Crystal, Symmetry, Functional, Hole effective mass mh* in the (001) plane [m₀], Hole mass parallel to the c-axis [m₀]
tetragonal CsGe, #142, r²SCAN, 1.6, 1.5